{"formula": "Hf2CuAg3", "sg": "P4mm", "xc": "DFT (r2SCAN)", "⟨ε2^inter⟩ (800–2500 nm)": 24}
{"formula": "Zr4Zn", "sg": "I4/m, no. 87", "xc": "DFT (r2SCAN)", "⟨ε2^inter⟩ (800–2500 nm)": 52}
{"formula": "La3Rh2", "sg": "R-3c, no. 167", "xc": "DFT (r2SCAN)", "⟨ε2^inter⟩ (800–2500 nm)": 30}
{"formula": "Hf2CuB2", "sg": "Cmmm, no. 65", "xc": "DFT (r2SCAN)", "⟨ε2^inter⟩ (800–2500 nm)": 21}
{"formula": "marcasite cobalt disulfide", "xc": "DFT (r2SCAN)", "⟨ε2^inter⟩ (800–2500 nm)": 10}
{"formula": "Pt3BBi", "sg": "C2/m, no. 12", "xc": "DFT (r2SCAN)", "⟨ε2^inter⟩ (800–2500 nm)": 44}
{"formula": "V2NiB2", "sg": "P4/mbm, no. 127", "xc": "DFT (r2SCAN)", "⟨ε2^inter⟩ (800–2500 nm)": 35}
{"formula": "ZrPd6Ag", "sg": "P4/mmm, no. 123", "xc": "DFT (r2SCAN)", "⟨ε2^inter⟩ (800–2500 nm)": 31}
{"formula": "La4BiNS2", "sg": "Cmcm, no. 63", "xc": "r2SCAN+rVV10", "⟨ε2^inter⟩ (800–2500 nm)": 11}
{"formula": "Nb2NiSe4S2", "sg": "C2/m, no. 12", "xc": "r2SCAN+rVV10", "⟨ε2^inter⟩ (800–2500 nm)": 5.1}
{"formula": "Sc2WRu3", "sg": "P-3m1, no. 164", "xc": "DFT (r2SCAN)", "⟨ε2^inter⟩ (800–2500 nm)": 30}
{"formula": "NbZn", "sg": "P4/mmm, no. 123", "xc": "DFT (r2SCAN)", "⟨ε2^inter⟩ (800–2500 nm)": 23}
{"formula": "Sc4SbPSe2", "sg": "P2/m, no. 10", "xc": "DFT (r2SCAN)", "⟨ε2^inter⟩ (800–2500 nm)": 6.7}
{"formula": "YCu8Ag3", "sg": "R3m, no. 160", "xc": "DFT (r2SCAN)", "⟨ε2^inter⟩ (800–2500 nm)": 56}
{"formula": "AuGe2SiP4", "sg": "Fmm2, no. 42", "xc": "DFT (r2SCAN)", "⟨ε2^inter⟩ (800–2500 nm)": 4.9}
{"formula": "SrPt8P2", "sg": "C2/m, no. 12", "xc": "DFT (r2SCAN)", "⟨ε2^inter⟩ (800–2500 nm)": 43}
{"formula": "TbPtSn", "sg": "Pnma, no. 62", "xc": "DFT (r2SCAN)", "⟨ε2^inter⟩ (800–2500 nm)": 23}
{"formula": "ScRhP", "sg": "P2_1/m, no. 11", "xc": "DFT (r2SCAN)", "⟨ε2^inter⟩ (800–2500 nm)": 19}
{"formula": "Y7Ir3", "sg": "P6_3mc, no. 186", "xc": "DFT (r2SCAN)", "⟨ε2^inter⟩ (800–2500 nm)": 42}
{"formula": "ScTaIr2", "sg": "Pm, no. 6", "xc": "DFT (r2SCAN)", "⟨ε2^inter⟩ (800–2500 nm)": 37}
{"formula": "TaNbZn", "sg": "Cmmm, no. 65", "xc": "DFT (r2SCAN)", "⟨ε2^inter⟩ (800–2500 nm)": 46}
{"formula": "Ag15InSn4", "sg": "P4/mmm, no. 123", "xc": "DFT (r2SCAN)", "⟨ε2^inter⟩ (800–2500 nm)": 29}
{"formula": "Sc3NiGe3", "sg": "C2/m, no. 12", "xc": "DFT (r2SCAN)", "⟨ε2^inter⟩ (800–2500 nm)": 31}
{"formula": "Ru2GaGe", "sg": "P4/mmm, no. 123", "xc": "DFT (r2SCAN)", "⟨ε2^inter⟩ (800–2500 nm)": 6.0}